| Compound | Space group | Functional | Result |
|---|---|---|---|
| Y$_{2}$NiN$_{2}$ | I4/mmm | MACE-MPA-0 (machine-learned potential) | unit cell volume 143.8 Å³; number of formula units Z 2 |
| CaY2Te4 | P2/m | r2SCAN+rVV10 | unit cell volume (7 atoms) 239.3 Å³; volume per atom 34.18 Å³ |
| ZrVRe | Imma | BLYP | unit cell volume 210.8 Å³; number of formula units Z 4 |
| NbW$_{2}$Al | I4$_{1}$/amd | GGA-PBEsol | unit cell volume 507.9 Å³; number of formula units Z 8 |
| Ti3Ni | P4/mmm | HSE06 hybrid DFT | unit cell volume 60.38 Å³; number of atoms in the cell 4; volume per atom 15.09 Å³ |
| TiO2 | P3121 | MACE-MPA-0 (machine-learned potential) | unit cell volume 177.5 Å³; number of formula units Z 3; volume per atom 19.72 Å³ |
| Ca9TeSe2C9 | P-62m | rSCAN | unit cell volume 409.2 Å³; number of atoms in the cell 21; volume per atom 19.49 Å³ |
| Sr$_{3}$WO$_{6}$ | R$\bar{3}$ | r2SCAN meta-GGA | unit cell volume (hexagonal axes, 60 atoms) 960.0 Å³ |
| rock-salt LaTe | - | r2SCAN meta-GGA | unit cell volume 273.5 Å³; number of atoms in the cell 8 |
| L10 PdZn | P4/mmm | GGA-PBEsol | unit cell volume 27.41 Å³; number of formula units Z 1; volume per atom 13.70 Å³ |
| SiC$_{3}$ | R3m | PET-OMat-S (machine-learned potential) | unit cell volume (hexagonal axes, 12 atoms) 98.29 Å³ |
| KClF$_{6}$ | R$\bar{3}$ | DFT-LDA | unit cell volume (hexagonal axes) 303.0 Å³; number of formula units Z 3 |
| Ca$_{3}$InO | Pm$\bar{3}$m | r2SCAN meta-GGA | unit cell volume (Z = 1) 115.0 Å³ |
| BaAuO$_{2}$ | R$\bar{3}$m | r2SCAN meta-GGA | unit cell volume (hexagonal axes) 279.0 Å³; number of atoms in the cell 12; volume per atom 23.25 Å³ |
| TiVN$_{2}$ | C2/m | r2SCAN meta-GGA | unit cell volume 146.4 Å³; number of atoms in the cell 16 |
| Cs$_{4}$TeS$_{5}$ | P2$_{1}$/m | r2SCAN meta-GGA | unit cell volume 900.6 Å³; number of formula units Z 2; volume per atom 45.03 Å³ |